First-principles data

Hole carriers in BaMg3Sn2 (C2/m) was studied in HSE06 + spin-orbit coupling, where its thermopower at 300 K for a doping level of 1e+18 cm⁻³ equals 14 μV/K, its thermopower at 300 K for a doping level of 1e+19 cm⁻³ equals 14 μV/K, its thermopower at 300 K for a doping level of 1e+20 cm⁻³ equals 15 μV/K and its thermopower at 300 K for a doping level of 1e+21 cm⁻³ equals 12 μV/K.
Within r²SCAN, Sc4Pd3Pt2 (C2/m) is found to have an optical dielectric constant (real part, 633 nm) of -2.2 and an ε_2 at 633 nm of 13.
Within r²SCAN, Sc5Bi3S (P63/mcm) is found to have a Drude plasma frequency of 2.01 eV, an RMS Fermi velocity of 2.25 ×10⁵ m/s, a figure of merit ρ_0λ of 30.4 ×10⁻¹⁶ Ω m², a ħω_p,min of 1.67 eV, a largest intraband plasma frequency of 2.56 eV and a ρ × λ (best axis) of 19.9 ×10⁻¹⁶ Ω m².
Within r²SCAN, BaIn4Sn3 (P4/mmm) is found to have a mean Ba Bader volume of 31.0 Å3, a mean In Bader volume of 29.3 Å3 and a mean Sn Bader volume of 33.0 Å3.
Within r2SCAN+rVV10 with HSE06 band edges, the hexagonal Ti(10-10)/orthorhombic SrCaGe(001) contact, fit 3 (remark: this method failed a lab check: a barrier's change between two metals on one substrate) is found to have an n-type Schottky barrier of 0.638 eV and a p-type Schottky barrier of 0.219 eV.
Within r2SCAN+rVV10, K2Pa2NpSe6 (C2/m) is found to have a main component V_zz of the EFG tensor at K of -1.14 ×10²¹ V/m², a K-site field-gradient asymmetry parameter of 0.06, a K quadrupolar coupling magnitude of 1.67 MHz and a position of the highest-frequency peak in the potassium NQR spectrum of 0.833 MHz.
TiSn2PtSe8 (P2/m) was studied in r2SCAN+rVV10, where its a equals 6.538 Å, its lattice constant b equals 3.744 Å and its cell parameter along the c axis equals 11.81 Å.
cristobalite-like GeSe2 (I-42d) was studied in r2SCAN and r2SCAN+rVV10 (remark: signs depend on the cell's orientation), where its r41 (ionic) equals -2.35 pm/V and its r63 (ionic) equals -0.57 pm/V.
N-type carriers in Bi3AsS6 (P21/m) was studied in r2SCAN + spin-orbit coupling (remark: The undoped crystal's own electrons and holes change the coefficient by 10 μV/K or more up to 10¹⁸ per cm³ at 600 K and up to 10¹⁹ at 900 K, and the second set's often at heavier doping and lower temperature too. Those values hang on the gap, and on giving electrons and holes the same relaxation time. r2SCAN usually makes a gap too narrow. HSE06 gives these bands a gap of 0.95 eV), where its (S²σ/τ)_max at T = 300 K equals 5.1 ×10¹⁰ W/(m K² s), its (S²σ/τ)_max at T = 600 K equals 11 ×10¹⁰ W/(m K² s) and its (S²σ/τ)_max at T = 900 K equals 13 ×10¹⁰ W/(m K² s).
Mg3Cu2Zn2P4 (P-3m1) was studied in r²SCAN, where its B/G ratio equals 2.50, its compressional wave velocity equals 5.62 km s⁻¹, its transverse sound velocity equals 2.87 km s⁻¹, its average sound speed v_avg equals 3.22 km s⁻¹, its Θ_D equals 378 K and its lower limit of lattice thermal conductivity equals 0.98 W/m·K.
the orthorhombic ZrGeTe4(010)/rhombohedral RbSmO2(10-14) interface was studied in r2SCAN+rVV10 with HSE06 band edges (remark: 4f levels left out), where its E_v(ZrGeTe4) - E_v(RbSmO2) equals 1.23 eV and its E_c(ZrGeTe4) - E_c(RbSmO2) equals -3.02 eV.
Ti3Nb2In (P4/mmm) was studied in r²SCAN, where its main component V_zz of the EFG tensor at Nb equals 4.51 ×10²¹ V/m², its Nb-site field-gradient asymmetry parameter equals 0.00, its Nb quadrupolar coupling magnitude equals 34.9 MHz, its position of the highest-frequency peak in the niobium NQR spectrum equals 5.82 MHz, its main component V_zz of the EFG tensor at In equals -8.83 ×10²¹ V/m² and its In-site field-gradient asymmetry parameter equals 0.00.
Within HSE, Na7PaO6 (R3) is found to have a computed band gap E_g of 4.4 eV.
Within r²SCAN, Ti5Co4Ga (P4/mmm) is found to have an elastic modulus c11 of 247 GPa, an elastic modulus c12 of 95.0 GPa, an elastic modulus c13 of 116 GPa, an elastic modulus c33 of 228 GPa, an elastic modulus c44 of 93.0 GPa and an elastic modulus c66 of 91.0 GPa.
Ba2FeScO6 (P63mc) was studied in r2SCAN+U, where its density ρ equals 5.68 g/cm³ and its signed distance to the hull of all other phases (positive above) equals -3 meV per atom.
Pt5Ru (Cmmm) was studied in GGA-PBEsol, where its lowest Γ-point phonon frequency excluding acoustic modes (imaginary reported as negative) equals 102.8 cm-1, its reflectance at 589 nm equals 75.86 %, its refractive index at 589 nm equals 2.386, its refractive index at 193 nm equals 1.148 and its extinction coefficient κ (λ = 193 nm) equals 1.467.